- AlB₂N₂P (I4̄m2), +3% uniaxial strain along [110], other dimensions held: PBEsol ΔE vs. the undeformed cell 9.259 meV atom⁻¹, tension-positive uniaxial stress 10.75 GPa
- WNi₂ (Cmcm), +1% biaxial strain in the (001) plane: MACE-MPA-0 (machine-learned potential) ΔE vs. the undeformed cell 3.369 meV atom⁻¹, mean biaxial stress (tension positive) 4.262 GPa
- Ba₂Ru₂AsPF₂ (Imma), +3% shear strain between [100] and [001]: PBEsol ΔE vs. the undeformed cell 2.102 meV atom⁻¹, stress in shear 1.153 GPa
- NbRh (P4/mmm), +3.6% shear strain between [100] and [001]: CHGNet 0.3.0 (machine-learned potential) ΔE vs. the undeformed cell 3.042 meV atom⁻¹, stress in shear 1.880 GPa
- zinc-blende HgTe, +2.4% biaxial strain in the (001) plane, other dimensions held: CAM-B3LYP (remark: doubtful: the run may have ended in a false, metastable or unconverged electronic or spin state) ΔE vs. the undeformed cell 19.31 meV atom⁻¹, mean biaxial stress (tension positive) 1.818 GPa
- Sr₄Li₃AgTe₄F₄ (I4̄2m), -2% uniaxial strain along [110]: r2SCAN ΔE vs. the undeformed cell 2.216 meV atom⁻¹, tension-positive uniaxial stress -1.499 GPa
- t-HfO₂, +4.5% shear strain between [001] and [110]: r2SCAN ΔE vs. the undeformed cell 1.532 meV atom⁻¹, stress in shear 1.007 GPa
- AgCuTl₂S₄ (I4̄2m), +3.6% biaxial strain in the (001) plane, other dimensions held: HSE06 ΔE vs. the undeformed cell 22.55 meV atom⁻¹, mean biaxial stress (tension positive) 3.869 GPa
- TaSi₂C₃ (P3m1), -1% uniaxial strain along [0001]: MACE-MPA-0 (machine-learned potential) ΔE vs. the undeformed cell 1.113 meV atom⁻¹, tension-positive uniaxial stress -2.958 GPa
- Zr₂TiPtS₈ (P2/m), +3.6% uniaxial strain along [010], other dimensions held: r2SCAN+D3(BJ) ΔE vs. the undeformed cell 12.32 meV atom⁻¹, tension-positive uniaxial stress 5.261 GPa
- Mg₂NbPd₃ (P4/mmm), +1% biaxial strain in the (100) plane: MACE-MPA-0 (machine-learned potential) ΔE vs. the undeformed cell 1.985 meV atom⁻¹, mean biaxial stress (tension positive) 1.967 GPa
- tetradymite-type Bi₂Te₂Se, -0.75% uniaxial strain along [1-100]: LDA ΔE vs. the undeformed cell 0.321 meV atom⁻¹, tension-positive uniaxial stress -0.437 GPa
- Cs₅AgCl₄ (I4/mmm), +0.8% uniaxial strain along [001]: r2SCAN ΔE vs. the undeformed cell 0.238 meV atom⁻¹, tension-positive uniaxial stress 0.209 GPa
- Cu₇PtAu (Imm2), +0.8% biaxial strain in the (100) plane: EAM (force field) ΔE vs. the undeformed cell 0.764 meV atom⁻¹, mean biaxial stress (tension positive) 1.217 GPa
- r-BN (R3m), +1.5% shear strain between [1-100] and [11-20]: rVV10 ΔE vs. the undeformed cell 2.167 meV atom⁻¹, stress in shear 5.135 GPa
- V₈CrMo₃ (C2/m), +0.5% biaxial strain in the (100) plane: PET-MAD-S 1.6 (machine-learned potential) ΔE vs. the undeformed cell 0.551 meV atom⁻¹, mean biaxial stress (tension positive) 1.241 GPa
- Y₂C₃N₆ (C2/m), -4.5% biaxial strain in the (001) plane, other dimensions held: LDA ΔE vs. the undeformed cell 37.99 meV atom⁻¹, mean biaxial stress (tension positive) -12.37 GPa
- LiCN (Pnma), +1.2% shear strain between [001] and [010]: r2SCAN ΔE vs. the undeformed cell 0.142 meV atom⁻¹, stress in shear 0.061 GPa
- PbCdSn2Te4 (P2/m), -0.8% uniaxial strain along [001]: PET-OMat-S (machine-learned potential) ΔE vs. the undeformed cell 0.237 meV atom⁻¹, tension-positive uniaxial stress -0.295 GPa
- SnGe₄Si₇ (P3m1), +3% biaxial strain in the (0001) plane: vdW-DF2 ΔE vs. the undeformed cell 17.02 meV atom⁻¹, mean biaxial stress (tension positive) 3.659 GPa
- ordered In₀.₂₅Ga₀.₅Al₀.₂₅As (Pmm2), +1.6% biaxial strain in the (100) plane: r2SCAN+D3(BJ)-ATM ΔE vs. the undeformed cell 5.696 meV atom⁻¹, mean biaxial stress (tension positive) 2.348 GPa
- Ti₂Cu₃Ag₃ (Pmm2), +2.4% biaxial strain in the (001) plane: EAM (force field) ΔE vs. the undeformed cell 8.161 meV atom⁻¹, mean biaxial stress (tension positive) 3.363 GPa
- high-temperature hexagonal BaAl₂O₄, +1.2% biaxial strain in the (0001) plane: optPBE-vdW ΔE vs. the undeformed cell 2.183 meV atom⁻¹, mean biaxial stress (tension positive) 2.096 GPa
- CuAu-ordered GaP₀.₅As₀.₅, +2% biaxial strain in the (001) plane: r2SCAN+rVV10 ΔE vs. the undeformed cell 7.829 meV atom⁻¹, mean biaxial stress (tension positive) 2.743 GPa